Simulation summary

According to PBEsol, Sr2InTaO6 (C2/m) has a formation energy per atom of -2.8 eV atom⁻¹.